Simulation summary

With revTPSS, we obtain for RbLaO2 in R3m, No. 160 a cell volume V (hexagonal axes, Z = 3) of 239.4 Å³.
With DFT (PBEsol), we obtain for NbCo2Si in Fm-3m, No. 225 a cell volume V (16 atoms) of 195.1 Å³ and a volume per atom of 12.20 Å³.
With r²SCAN+D4, we obtain for UOF4 in I4/m, No. 87 a cell volume V (12 atoms) of 180.6 Å³.
With DFT-LDA, we obtain for GeBiSbTe4 in R3m, No. 160 a cell volume V (hexagonal axes, 21 atoms) of 629.6 Å³.